Computed values

GAM run on BaGe2 in P-3m1 finished: lowest optical phonon at the zone centre (negative if imaginary) = 83.21 cm⁻¹
MACE-MPA-0 (machine-learned potential) run on BaCuSn2 in R-3m finished: lowest optical phonon at the zone centre (negative if imaginary) = 51.54 cm⁻¹
DFT (r2SCAN) run on LaZn2Al2 in P4/mmm, on the lattice of SrZn2Al2 finished: lowest optical phonon at the zone centre (negative if imaginary) = 116.8 cm⁻¹, resistivity from phonons at 300 K (in the basal plane) = 15.36 μΩ cm, resistivity from phonons at 300 K (along c) = 20.64 μΩ cm, electron-phonon coupling constant λ = 0.272, electrons' mean free path at 300 K = 13.65 nm
hybrid DFT (HSE06) run on AlB2-type CaSi2 in P6/mmm finished: lowest optical phonon at the zone centre (negative if imaginary) = -78.03 cm⁻¹
DFT (r2SCAN) run on YCuSe2 in R-3m finished: lowest optical phonon at the zone centre (negative if imaginary) = 60.91 cm⁻¹, mean electronic relative permittivity = 5.660, long-wavelength refractive index (mean over directions) = 2.379, birefringence (extraordinary less ordinary index) = 0.165
DFT-PBEsol run on Zn7Al in P-6m2 finished: lowest optical phonon at the zone centre (negative if imaginary) = 56.52 cm⁻¹, resistivity from phonons at 300 K (in the basal plane) = 14.40 μΩ cm, resistivity from phonons at 300 K (along c) = 12.33 μΩ cm, electron-phonon coupling constant λ = 0.712, electrons' mean free path at 300 K = 8.057 nm
DFT-PBEsol run on CuAl2AsTe2 in I-4m2 finished: lowest optical phonon at the zone centre (negative if imaginary) = 52.76 cm⁻¹
PET-MAD-S 1.6 (machine-learned potential) run on ordered GeS0.5Se0.5 in I4_1/amd finished: lowest optical phonon at the zone centre (negative if imaginary) = -140.8 cm⁻¹
hybrid DFT (HSE06) run on Na2NiZnO4 in P2/m, +1.2% uniaxial strain along [100] finished: lowest optical phonon at the zone centre (negative if imaginary) = 114.8 cm⁻¹
MACE-MPA-0 (machine-learned potential) run on MnInNO in Pmc2_1, using the MgInNO cell parameters finished: lowest optical phonon at the zone centre (negative if imaginary) = 65.53 cm⁻¹
PET-OMat-S (machine-learned potential) run on B7NP6 in I-4m2 finished: lowest optical phonon at the zone centre (negative if imaginary) = 34.05 cm⁻¹
DFT (r2SCAN) run on trigonal silver fulminate (AgNCO) in R-3, at 12 GPa finished: lowest optical phonon at the zone centre (negative if imaginary) = -39.37 cm⁻¹, mean electronic relative permittivity = 4.467, long-wavelength refractive index (mean over directions) = 2.114, birefringence (extraordinary less ordinary index) = 0.551
rev-vdW-DF2 run on cubic V3Si, uniaxial strain ε = +1.6% along [111] finished: lowest optical phonon at the zone centre (negative if imaginary) = 124.3 cm⁻¹
PET-OMat-S (machine-learned potential) run on Na2HgTe in Fm-3m finished: lowest optical phonon at the zone centre (negative if imaginary) = 48.29 cm⁻¹
HISS run on CsZnBiF6 in P312 finished: lowest optical phonon at the zone centre (negative if imaginary) = -54.51 cm⁻¹
PET-MAD-S 1.6 (machine-learned potential) run on SrMgZnGa2 in I-4m2, (110) biaxial strain, ε = +0.75% finished: lowest optical phonon at the zone centre (negative if imaginary) = 91.42 cm⁻¹
DFT-PBEsol run on VSn3 in I4/mmm finished: lowest optical phonon at the zone centre (negative if imaginary) = 50.67 cm⁻¹
DFT (r2SCAN) run on CrB-type CaSi in Cmcm, uniaxial strain ε = -3% along [100] finished: lowest optical phonon at the zone centre (negative if imaginary) = 162.7 cm⁻¹, electron-phonon coupling constant λ = 0.236, electrons' mean free path at 300 K = 10.70 nm
DFT (r2SCAN) run on La4NiPt3Si4 in C2 finished: lowest optical phonon at the zone centre (negative if imaginary) = 65.12 cm⁻¹
DFT (r2SCAN) run on Ru2C in Pnnm, using the Co2C cell parameters finished: lowest optical phonon at the zone centre (negative if imaginary) = 163.3 cm⁻¹
DFT (r2SCAN) run on ordered Hf0.5Ti0.5Ru in Fm-3m, (001) biaxial strain, ε = +2.4% finished: lowest optical phonon at the zone centre (negative if imaginary) = 164.0 cm⁻¹
DFT-PBEsol run on CoPdNi in C2/m finished: lowest optical phonon at the zone centre (negative if imaginary) = 124.0 cm⁻¹
PET-OMAD-S (machine-learned potential) run on Ti4GaSn in P-6m2, -3% biaxial strain in the (11-20) plane finished: lowest optical phonon at the zone centre (negative if imaginary) = 73.36 cm⁻¹
DFT-PBEsol run on Ga5NP4 in Imm2 finished: lowest optical phonon at the zone centre (negative if imaginary) = 80.12 cm⁻¹, mean lattice thermal conductivity at 300 K = 30.75 W/(m K), mean lattice thermal conductivity at 300 K with a single isotope of each element = 32.08 W/(m K)
SevenNet-0 (machine-learned potential) run on CsIF6 in R-3m finished: lowest optical phonon at the zone centre (negative if imaginary) = -138.4 cm⁻¹
optB88-vdW run on L10 VPt, uniaxial strain ε = -1% along [001] finished: lowest optical phonon at the zone centre (negative if imaginary) = 165.3 cm⁻¹
DFT (LDA) run on ordered GeSe0.5Te0.5 in R3m finished: lowest optical phonon at the zone centre (negative if imaginary) = 62.82 cm⁻¹
PET-MAD-S 1.6 (machine-learned potential) run on Ca6ZrSe8 in Fm-3m, (001) biaxial strain, ε = -1.5% finished: lowest optical phonon at the zone centre (negative if imaginary) = 59.24 cm⁻¹
DFT (r2SCAN) run on Ba2SrSO6 in Fm-3m, external pressure of 1.5 GPa finished: lowest optical phonon at the zone centre (negative if imaginary) = 118.8 cm⁻¹, mean electronic relative permittivity = 3.852, long-wavelength refractive index (mean over directions) = 1.962, birefringence (extraordinary less ordinary index) = 0.000
PET-MAD-S 1.6+D3(BJ) (machine-learned potential) run on B2NP in Pmc2_1 finished: lowest optical phonon at the zone centre (negative if imaginary) = 269.3 cm⁻¹
DFT (r2SCAN) run on TaGeP in P4/nmm finished: lowest optical phonon at the zone centre (negative if imaginary) = 89.05 cm⁻¹
PET-MAD-S 1.6 (machine-learned potential) run on Cd4HgTe5 in Imm2 finished: lowest optical phonon at the zone centre (negative if imaginary) = 12.60 cm⁻¹, mean lattice thermal conductivity at 300 K = 1.555 W/(m K), mean lattice thermal conductivity at 300 K with a single isotope of each element = 1.562 W/(m K)